Calculated properties

Compound & Space group & System & Functional & Remark & Result \\
\hline
Ti6RuSb2 & P-62m & - & DFT-r2SCAN & - & states at Fermi level with spin-orbit coupling 0.81 per eV per atom \\
Pb2GeSSe2 & I4mm & - & MACE-MPA-0 (machine-learned potential) & without LO-TO splitting & top optical phonon 222 cm⁻¹ \\
ErMoO$_{4}$F & P2$_{1}$/c & zirconium at the erbium position (Zr$_{\mathrm{Er}}$), in the growth that favours it most & r2SCAN with HSE06 band edges & further charges may be stable & formation energy with Fermi level at valence band top (charge +1) -3.01 eV; formation energy with Fermi level at valence band top (charge 0) 0.77 eV \\
K2(OH)Br & P21/m & (012) surface, ending in KHBr over O, from the bulk band edges & DFT-r2SCAN & - & surface ionization energy 5.37 eV \\
Ba$_{2}$NCl(10$\bar{1}$4) surface & R$\bar{3}$m & terminated by Ba over NCl, from the bulk band edges & r2SCAN+rVV10 & - & surface ionization energy 2.42 eV \\
NiCr$_{7}$O$_{12}$ & R3c & - & r2SCAN+U & - & nearest neighbours (Cr–O) 1.94 Å; nearest neighbours (Ni–O) 1.99 Å \\
SiSe$_{2}$ (010)/RbDyO$_{2}$ (0001) interface & - & - & r2SCAN+rVV10 & - & work of separation 0.200 J/m²; shortest distance across 3.70 Å; interface dipole 2.12 eV \\
Li$_{2}$Tl$_{2}$GeTe$_{4}$(010) surface & Fmm2 & - & r2SCAN+rVV10 & - & surface energy 0.27 J/m² \\
DL-alanine (C$_{3}$H$_{7}$NO$_{2}$) & - & - & r2SCAN+rVV10 & - & field gradient Vzz (N) 2.68 ×10²¹ V/m²; field gradient's asymmetry (N) 0.30; quadrupole coupling size (N) 1.32 MHz; highest NQR line (N) 1.09 MHz \\
ordered Ba$_{1.5}$Ca$_{0.5}$Si & Ibam & - & r2SCAN+SOC & - & valence spin splitting 0.00 meV; valence spin splitting coefficient α 0.00 eV Å; conduction spin splitting 0.00 meV; conduction spin splitting coefficient α 0.00 eV Å \\
MnTeO$_{4}$ & P2$_{1}$/c & - & r2SCAN+U & - & elastic constant (C46) -43.8 GPa \\
CaY$_{2}$O$_{4}$ & Pnma & - & DFT-r2SCAN & - & rms displacement along one axis at 0 K (Ca) 0.051 Å; rms displacement along one axis at 0 K (Y) 0.035 Å; rms displacement along one axis at 0 K (O) 0.058 Å \\
Hf$_{2}$TcAl(210) surface & Fm$\bar{3}$m & - & DFT-r2SCAN & - & surface energy 2.15 J/m² \\
C$_{10}$H$_{6}$AgNO$_{2}$ & C2/c & - & r2SCAN+rVV10 & - & gap slope with pressure -78.2 meV/GPa; computed gap slope with log volume 1.36 eV; computed least direct gap slope with log volume 1.52 eV; hydrostatic bulk modulus 17.3 GPa \\
BeGeAs2 & I-42d & (211) surface & r2SCAN+rVV10 & - & surface energy 1.16 J/m² \\
BiMoSbSe$_{5}$ & R3m & - & r2SCAN+rVV10 & - & density 6.83 g/cm³; energy above competing phases 229 meV/atom; cohesive energy 3.39 eV/atom; states at Fermi level 0.13 per eV per atom \\
NpAsTe & P2$_{1}$/m & - & r2SCAN+rVV10 & - & sizes of spin moments (with spin-orbit coupling, Np) 3.51 μB \\
NiGeF4 & C2/c & - & PET-OMat-S (machine-learned potential) & without LO-TO splitting & top optical phonon 427 cm⁻¹ \\
Bi$_{2}$GeO$_{5}$ & Cmc2$_{1}$ & - & DFT-r2SCAN & - & bulk modulus 67 GPa \\
BaZrO$_{3}$ (110)/NiSi$_{2}$ (110) interface & - & - & r2SCAN+rVV10 & this method missed its lab check & electronic permittivity of the film along the normal 4.51 \\
MgZrIrIn & F$\bar{4}$3m & - & DFT-HSE06 & - & computed band gap 1.11 eV \\
LaMnSbO6 & P312 & - & r2SCAN+U and HSE06 & - & elastic constant (C11) 272 GPa; elastic constant (C12) 129 GPa; elastic constant (C13) 99.3 GPa; elastic constant (C33) 189 GPa; elastic constant (C44) 59.8 GPa; elastic constant (C15) 25.4 GPa \\
K$_{2}$LiAlP$_{2}$ & Ibam & thulium at the lithium position (Tm$_{\mathrm{Li}}$) & r2SCAN with HSE06 band edges & - & zero phonon line (hole capture at charge +1) 1.62 eV; relaxation energy (hole capture at charge +1) 0.18 eV; emission peak if radiative (hole capture at charge +1) 1.44 eV; emission width at 300 K (hole capture at charge +1) 0.23 eV \\
CuGaCl$_{4}$ & P$\bar{4}$2c & - & DFT-r2SCAN & - & bulk over shear modulus 1.91; longitudinal sound speed 2.81 km/s; transverse sound speed 1.56 km/s; mean sound speed 1.74 km/s; Debye temperature 177 K; minimum lattice thermal conductivity 0.39 W/(m K) \\